Computed values

NiAg2Si (space group #194) by MS-PBEl (remark: doubtful: it includes the strain energy of another functional's geometry) -> formation energy from the elements 0.05 eV atom⁻¹
Sn6Pt2SrBa (space group #38) by r2SCAN -> formation energy from the elements -0.69 eV atom⁻¹
AgBiS2 (space group R-3m) by r²SCAN+rVV10 -> formation energy from the elements -0.23 eV atom⁻¹ [experiment: AgBiS2 (phase not stated): formation enthalpy = -118.6 kJ/mol (298 K, EMF)]
Cu3Ba2F10 (space group #12) by r2SCAN -> formation energy from the elements -2.78 eV atom⁻¹
Hf4ZnN2S (space group #187) by r2SCAN -> formation energy from the elements -1.36 eV atom⁻¹
Ni7Mo (space group #225) by PBEsol -> formation energy from the elements 0.02 eV atom⁻¹
Mg2Zn3Se3Te2 (space group Cm) by r2SCAN -> formation energy from the elements -0.93 eV atom⁻¹
Sc5HfIn3 (space group P63/mcm) by r2SCAN -> formation energy from the elements -0.42 eV atom⁻¹